First-principles data

CaGe2O5 (space group Pbam)
functional: r²SCAN
volume of the unit cell: 349.2 Å³
number of formula units Z: 4
volume per atom: 10.91 Å³

hexagonal Pd2Se (space group No. 194)
functional: GGA-PBEsol
unit cell volume (6 atoms): 101.4 Å³
volume per atom: 16.89 Å³

hexagonal SrMgPH (space group No. 187)
functional: r²SCAN
remark: doubtful: the cell's symmetry or starting geometry may have kept it from a lower structure
volume of the unit cell: 73.89 Å³
number of atoms in the cell: 4

orthorhombic Co3Ni2Ag3 (space group No. 65)
functional: EAM (force field)
volume of the conventional unit cell (16 atoms): 218.6 Å³
volume per atom: 13.67 Å³